intermetallic La5RuGa2 (space group Pbam)
functional: r²SCAN
elastic constant C44: 26.6 GPa
elastic constant C55: 15.1 GPa
elastic constant C66: 16.7 GPa

ordered BaSe0.5S0.5 (space group R-3m), interstitial Se (Se(i))
functional: HSE
(2+/0) charge transition level above the VBM: 0.62 eV
(2+/0) charge transition level below the CBM: 2.28 eV

CuSe4S2Br2 (space group P-1)
functional: r2SCAN+rVV10 shifted to the HSE06 gap
long-wavelength index of refraction: 2.79
ion-clamped dielectric constant: 7.76
n(589 nm): 2.88
long-wavelength Δn: 0.665
birefringence value (Δn) at λ = 589 nm: 1.057
lowest photon energy with direct absorption coefficient α_dir ≥ 1 μm⁻¹: 1.40 eV

BaI2 (space group Fm-3m)
functional: r²SCAN
rigidity modulus: 8 GPa
tensile modulus: 21 GPa

lanthanum indium germanide LaInGe (space group P3m1)
functional: r²SCAN
imaginary dielectric function ε2 (interband only) at 0.5 eV: 45
imaginary dielectric function ε2 (interband only) at 0.75 eV: 29
imaginary dielectric function ε2 (interband only) at 1 eV: 22
imaginary dielectric function ε2 (interband only) at 1.25 eV: 21
imaginary dielectric function ε2 (interband only) at 1.5 eV: 19
imaginary dielectric function ε2 (interband only) at 2 eV: 19

Zn3Mo2O9 (space group P21/m)
functional: r²SCAN
convex hull distance ΔE_hull: 8 meV per atom
cohesive energy of the solid: 4.87 eV/atom
volumetric mass density: 4.31 g/cm3

CaAu5/AlN(0001) Schottky contact
functional: r²SCAN
specific interfacial energy: 1.12 J/m^2

CaNi2GeP (space group I4mm)
functional: r²SCAN
Vzz(P): 5.16 ×10²¹ V/m²
P quadrupolar asymmetry parameter ηQ: 0.00

lithium cobalt arsenide LiCoAs (space group P4/nmm)
functional: r²SCAN
volumetric mass density: 5.44 g/cm3
decomposition energy (negative if stable): -9 meV per atom
electronic density of states at the Fermi level N(EF): 0.54 per eV per atom

cubic RuAl(110)/tetragonal Fe2B(101) interface
functional: r2SCAN+rVV10
work of separation: 4.42 J/m^2
shortest interfacial contact distance: 2.13 Å
contact potential difference: 0.63 eV

intermetallic Sc4AgAu2Ga (space group R-3m)
functional: r²SCAN
incompressibility: 101 GPa

intermetallic TiNbZn2 (space group P4/mmm)
functional: PET-OMAD-S (machine-learned potential)
wavenumber of the lowest-lying optical phonon at the Brillouin zone centre (negative if imaginary): 150.3 cm^-1

CaPt4Ga6 (space group P-6m2)
functional: r²SCAN
intraband plasma frequency: 4.99 eV
Fermi velocity vF (rms): 6.63 ×10⁵ m/s
product of resistivity and mean free path: 14.6 ×10⁻¹⁶ Ω m²
lowest plasma frequency ωp: 3.98 eV
largest intraband plasma frequency: 6.56 eV
ρλ product along the best axis: 9.57 ×10⁻¹⁶ Ω m²

CrPSe3 (space group Pnma)
functional: r2SCAN+rVV10
chromium 3d occupation number per atom: 4.8
occupied Cr 3d band center relative to the valence band maximum: -2.15 eV
phosphorus 3p occupation number per atom: 2.9
selenium 4p occupation number per atom: 4.4
occupied Se 4p band center relative to the valence band maximum: -3.24 eV

LaPd2SbP (space group P4/nmm)
functional: r²SCAN
incompressibility: 113 GPa

intermetallic Ba2Sr3Bi3 (space group P63/mcm)
functional: r2SCAN+rVV10
magnetic moment on the strontium atom: 0.05 μ_B